Computed values

1. CaHfO3 (R-3): DFT-r2SCAN vibrational entropy (50 K) 6.0 J/(mol K), vibrational entropy (100 K) 23.5 J/(mol K), vibrational entropy (200 K) 64.5 J/(mol K), vibrational entropy (298 K) 100.0 J/(mol K), vibrational entropy (600 K) 176.0 J/(mol K), vibrational entropy (1000 K) 237.0 J/(mol K) [experiment: CaHfO3 (Pnma): standard entropy 100.5 J/(mol K) (298 K)]
2. CsVS2 (C2/c): PBEsol+DMFT electronic heat capacity coefficient γ 32.076 mJ/(mol K²)
3. Ta4Mo3 (C2/m), (100) surface, 5.1 Å film: PBEsol+DMFT electronic heat capacity coefficient γ 19.047 mJ/(mol K²)
4. NbSnS2Se2 (P-3m1): PBEsol+DMFT electronic heat capacity coefficient γ 7.632 mJ/(mol K²)
5. ordered ZrFeRhGa0.5Al0.5 (P-4m2): DFT-r2SCAN energy above hull 137 meV/atom, cohesive energy 5.32 eV/atom, states at Fermi level 0.38 per eV per atom, unenhanced Sommerfeld coefficient 3.56 mJ/(mol K²), density 8.12 g/cm³
6. MnCrVS4 (Cm): DFT-r2SCAN isochoric heat capacity (50 K) 24.5 J/(mol K), isochoric heat capacity (100 K) 78.4 J/(mol K), isochoric heat capacity (200 K) 136.5 J/(mol K), isochoric heat capacity (298 K) 155.4 J/(mol K), isochoric heat capacity (600 K) 169.4 J/(mol K), isochoric heat capacity (1000 K) 172.9 J/(mol K)
7. LaNiGaSi (Cmcm): PBEsol+DMFT electronic heat capacity coefficient γ 5.260 mJ/(mol K²)
8. L12-ordered CoPt3, +1% strain along the [001] axis, no transverse cell relaxation: PBEsol+DMFT electronic heat capacity coefficient γ 80.04 mJ/(mol K²)
9. VSe5 (Cmcm): r2SCAN+rVV10 isochoric heat capacity (50 K) 49.2 J/(mol K), isochoric heat capacity (100 K) 97.8 J/(mol K), isochoric heat capacity (200 K) 131.4 J/(mol K), isochoric heat capacity (298 K) 141.0 J/(mol K), isochoric heat capacity (600 K) 147.6 J/(mol K), isochoric heat capacity (1000 K) 148.8 J/(mol K)
10. Ag3Ge5P6 (I-43m): DFT-r2SCAN vibrational entropy (50 K) 60 J/(mol K), vibrational entropy (100 K) 158 J/(mol K), vibrational entropy (200 K) 321 J/(mol K), vibrational entropy (298 K) 440 J/(mol K), vibrational entropy (600 K) 671 J/(mol K), vibrational entropy (1000 K) 846 J/(mol K)
11. BaRhIn (P213): DFT-r2SCAN energy above hull 33 meV/atom, cohesive energy 3.77 eV/atom, states at Fermi level 0.54 per eV per atom, unenhanced Sommerfeld coefficient 3.84 mJ/(mol K²), density 6.56 g/cm³
12. Mg3Pd12Ag (P4/mmm): DFT-r2SCAN energy above hull 12 meV/atom, cohesive energy 3.93 eV/atom, states at Fermi level 0.94 per eV per atom, unenhanced Sommerfeld coefficient 35.4 mJ/(mol K²), density 9.93 g/cm³
13. Pd3Se2 (R32): DFT-r2SCAN energy above hull 16 meV/atom, cohesive energy 3.78 eV/atom, states at Fermi level 0.37 per eV per atom, unenhanced Sommerfeld coefficient 4.40 mJ/(mol K²), density 8.38 g/cm³
14. BaCa2Mg (P4/mmm): DFT-r2SCAN energy above hull 44 meV/atom, cohesive energy 1.98 eV/atom, states at Fermi level 0.85 per eV per atom, unenhanced Sommerfeld coefficient 7.96 mJ/(mol K²), density 2.36 g/cm³
15. Y4GaSbN (Cmcm): DFT-r2SCAN energy above hull 85 meV/atom, cohesive energy 4.94 eV/atom, states at Fermi level 0.57 per eV per atom, unenhanced Sommerfeld coefficient 9.38 mJ/(mol K²), density 5.54 g/cm³, formation energy with spin-orbit coupling -1.135 eV/atom
16. Ti3Sn, (110) film, ~10 Å thick, outermost Sn replaced by Si: PBEsol+DMFT electronic heat capacity coefficient γ 15.332 mJ/(mol K²)
17. YbPt3Ga2 (P6/mmm): DFT-r2SCAN energy above hull 3 meV/atom, cohesive energy 5.08 eV/atom, states at Fermi level 0.46 per eV per atom, unenhanced Sommerfeld coefficient 6.42 mJ/(mol K²), density 14.08 g/cm³, formation energy with spin-orbit coupling -0.926 eV/atom
18. NbVMo2 (Fm-3m): DFT-r2SCAN energy above hull 36 meV/atom, cohesive energy 5.69 eV/atom, states at Fermi level 0.60 per eV per atom, unenhanced Sommerfeld coefficient 5.64 mJ/(mol K²), density 8.99 g/cm³
19. Co3Ni2 (P4/mmm): DFT-r2SCAN energy above hull 20 meV/atom, cohesive energy 4.70 eV/atom, states at Fermi level 0.68 per eV per atom, unenhanced Sommerfeld coefficient 7.95 mJ/(mol K²), density 9.16 g/cm³
20. Si–B–O–N glass (29.8 at.% Si, 7.9 at.% B, 44.3 at.% O and 18.1 at.% N): r2SCAN+rVV10 (remark: a learned potential made the glass) vibrational entropy at 300 K 1.47 k_B per atom, zero-point energy 112 meV/atom
21. Ir2Al9 (P21/c): DFT-r2SCAN vibrational entropy (50 K) 19 J/(mol K), vibrational entropy (100 K) 76 J/(mol K), vibrational entropy (200 K) 197 J/(mol K), vibrational entropy (298 K) 289 J/(mol K), vibrational entropy (600 K) 469 J/(mol K), vibrational entropy (1000 K) 606 J/(mol K)
22. TiNbGe2Sb2 (P4mm): DFT-r2SCAN energy above hull 0.0 meV/atom, cohesive energy 4.41 eV/atom, states at Fermi level 0.33 per eV per atom, unenhanced Sommerfeld coefficient 4.62 mJ/(mol K²), density 7.73 g/cm³, formation energy with spin-orbit coupling -0.415 eV/atom
23. calcium ferrite-type SrSc2O4: DFT-r2SCAN vibrational entropy (50 K) 4.9 J/(mol K), vibrational entropy (100 K) 24.5 J/(mol K), vibrational entropy (200 K) 79.8 J/(mol K), vibrational entropy (298 K) 130.2 J/(mol K), vibrational entropy (600 K) 238.0 J/(mol K), vibrational entropy (1000 K) 323.4 J/(mol K)
24. TiTaN (P4/nmm): PBEsol+DMFT electronic heat capacity coefficient γ 2.589 mJ/(mol K²)